DFT results

Calculations on conduction electrons in GaAgBaF6 (space group P312, No. 149) with r²SCAN with spin–orbit coupling yield a thermoelectric power at 900 K and a carrier density of 1e+18 cm⁻³ of -567 μV/K, a thermoelectric power at 900 K and a carrier density of 1e+19 cm⁻³ of -370 μV/K and a thermoelectric power at 900 K and a carrier density of 1e+20 cm⁻³ of -183 μV/K.
With r²SCAN with spin–orbit coupling, we obtain for holes in BaZnCl4 (space group Pbcn) a thermoelectric power at 900 K and a carrier density of 1e+18 cm⁻³ of 806 μV/K, a thermoelectric power at 900 K and a carrier density of 1e+19 cm⁻³ of 607 μV/K, a thermoelectric power at 900 K and a carrier density of 1e+20 cm⁻³ of 410 μV/K and a thermoelectric power at 900 K and a carrier density of 1e+21 cm⁻³ of 221 μV/K.
Calculations on conduction electrons in CaGeP2O8 (space group C2/c, No. 15) with r²SCAN with spin–orbit coupling yield a thermoelectric power at 900 K and a carrier density of 1e+18 cm⁻³ of -643 μV/K, a thermoelectric power at 900 K and a carrier density of 1e+19 cm⁻³ of -446 μV/K, a thermoelectric power at 900 K and a carrier density of 1e+20 cm⁻³ of -261 μV/K and a thermoelectric power at 900 K and a carrier density of 1e+21 cm⁻³ of -128 μV/K.
With HSE06 with spin–orbit coupling, we obtain for electrons in Au3SnP7 (space group P21/m) a thermoelectric power at 900 K and a carrier density of 1e+18 cm⁻³ of -99 μV/K, a thermoelectric power at 900 K and a carrier density of 1e+19 cm⁻³ of -272 μV/K, a thermoelectric power at 900 K and a carrier density of 1e+20 cm⁻³ of -177 μV/K and a thermoelectric power at 900 K and a carrier density of 1e+21 cm⁻³ of -84 μV/K.
With r²SCAN with spin–orbit coupling, we obtain for electrons in AlF3 (space group Cmcm) a thermoelectric power at 900 K and a carrier density of 1e+18 cm⁻³ of -567 μV/K, a thermoelectric power at 900 K and a carrier density of 1e+19 cm⁻³ of -370 μV/K and a thermoelectric power at 900 K and a carrier density of 1e+20 cm⁻³ of -183 μV/K.
Calculations on holes in half-Heusler HfPdSn (space group F-43m) with HSE06 with spin–orbit coupling yield a thermoelectric power at 900 K and a carrier density of 1e+18 cm⁻³ of -22 μV/K, a thermoelectric power at 900 K and a carrier density of 1e+19 cm⁻³ of 232 μV/K, a thermoelectric power at 900 K and a carrier density of 1e+20 cm⁻³ of 298 μV/K and a thermoelectric power at 900 K and a carrier density of 1e+21 cm⁻³ of 123 μV/K.
Calculations on conduction electrons in Sn2Sr5P6 (space group Pbam, No. 55) with r²SCAN with spin–orbit coupling (remark: The undoped crystal's own electrons and holes change the coefficient by 10 μV/K or more up to 10¹⁸ per cm³ at 900 K, and the second set's often at heavier doping and lower temperature too. Those values hang on the gap, and on giving electrons and holes the same relaxation time. r2SCAN usually makes a gap too narrow. HSE06 gives these bands a gap of 1.02 eV) yield a thermoelectric power at 900 K and a carrier density of 1e+18 cm⁻³ of -291 μV/K, a thermoelectric power at 900 K and a carrier density of 1e+19 cm⁻³ of -330 μV/K and a thermoelectric power at 900 K and a carrier density of 1e+20 cm⁻³ of -176 μV/K.
With HSE06 with spin–orbit coupling, we obtain for conduction electrons in cubic double perovskite TaBiBa2O6 a thermoelectric power at 900 K and a carrier density of 1e+18 cm⁻³ of -703 μV/K, a thermoelectric power at 900 K and a carrier density of 1e+19 cm⁻³ of -505 μV/K, a thermoelectric power at 900 K and a carrier density of 1e+20 cm⁻³ of -310 μV/K and a thermoelectric power at 900 K and a carrier density of 1e+21 cm⁻³ of -138 μV/K.
Calculations on conduction electrons in C7H9N2NaO6 (space group P-1, No. 2) with HSE06 with spin–orbit coupling (remark: The electrons are so heavy that they may hop rather than move in bands, which the calculation assumes) yield a thermoelectric power at 900 K and a carrier density of 1e+18 cm⁻³ of -819 μV/K, a thermoelectric power at 900 K and a carrier density of 1e+19 cm⁻³ of -621 μV/K, a thermoelectric power at 900 K and a carrier density of 1e+20 cm⁻³ of -422 μV/K and a thermoelectric power at 900 K and a carrier density of 1e+21 cm⁻³ of -225 μV/K.
With HSE06 with spin–orbit coupling, we obtain for conduction electrons in Zn3CdSe4 (space group P-43m, No. 215) a thermoelectric power at 900 K and a carrier density of 1e+18 cm⁻³ of -380 μV/K, a thermoelectric power at 900 K and a carrier density of 1e+19 cm⁻³ of -193 μV/K and a thermoelectric power at 900 K and a carrier density of 1e+20 cm⁻³ of -65 μV/K.
With HSE06 with spin–orbit coupling, we obtain for conduction electrons in PbFCl-type CaHCl (space group P4/nmm, No. 129) a thermoelectric power at 900 K and a carrier density of 1e+18 cm⁻³ of -584 μV/K, a thermoelectric power at 900 K and a carrier density of 1e+19 cm⁻³ of -387 μV/K, a thermoelectric power at 900 K and a carrier density of 1e+20 cm⁻³ of -200 μV/K and a thermoelectric power at 900 K and a carrier density of 1e+21 cm⁻³ of -82 μV/K.
With r²SCAN with spin–orbit coupling, we obtain for holes in CdMgO2 (space group R-3m, No. 166) a thermoelectric power at 900 K and a carrier density of 1e+18 cm⁻³ of 894 μV/K, a thermoelectric power at 900 K and a carrier density of 1e+19 cm⁻³ of 696 μV/K, a thermoelectric power at 900 K and a carrier density of 1e+20 cm⁻³ of 497 μV/K and a thermoelectric power at 900 K and a carrier density of 1e+21 cm⁻³ of 299 μV/K.
Calculations on holes in h-BN (space group P63/mmc) with r²SCAN with spin–orbit coupling yield a thermoelectric power at 900 K and a carrier density of 1e+18 cm⁻³ of 804 μV/K, a thermoelectric power at 900 K and a carrier density of 1e+19 cm⁻³ of 606 μV/K, a thermoelectric power at 900 K and a carrier density of 1e+20 cm⁻³ of 408 μV/K and a thermoelectric power at 900 K and a carrier density of 1e+21 cm⁻³ of 210 μV/K.
Calculations on conduction electrons in kaolinite Al2Si2O9H4 with r²SCAN with spin–orbit coupling yield a thermoelectric power at 900 K and a carrier density of 1e+18 cm⁻³ of -544 μV/K, a thermoelectric power at 900 K and a carrier density of 1e+19 cm⁻³ of -348 μV/K and a thermoelectric power at 900 K and a carrier density of 1e+20 cm⁻³ of -164 μV/K.
With r²SCAN with spin–orbit coupling, we obtain for holes in MoSeS (space group P-6m2, No. 187) (remark: The undoped crystal's own electrons and holes change the coefficient by 10 μV/K or more up to 10¹⁸ per cm³ at 600 K and up to 10¹⁹ at 900 K, and the second set's often at heavier doping and lower temperature too. Those values hang on the gap, and on giving electrons and holes the same relaxation time. r2SCAN usually makes a gap too narrow. HSE06 gives these bands a gap of 0.97 eV) a thermoelectric power at 900 K and a carrier density of 1e+19 cm⁻³ of 357 μV/K, a thermoelectric power at 900 K and a carrier density of 1e+20 cm⁻³ of 281 μV/K and a thermoelectric power at 900 K and a carrier density of 1e+21 cm⁻³ of 124 μV/K.
Calculations on holes in Bi2YO4F (space group P4/mmm, No. 123) with r²SCAN with spin–orbit coupling yield a thermoelectric power at 900 K and a carrier density of 1e+18 cm⁻³ of 788 μV/K, a thermoelectric power at 900 K and a carrier density of 1e+19 cm⁻³ of 590 μV/K, a thermoelectric power at 900 K and a carrier density of 1e+20 cm⁻³ of 392 μV/K and a thermoelectric power at 900 K and a carrier density of 1e+21 cm⁻³ of 195 μV/K.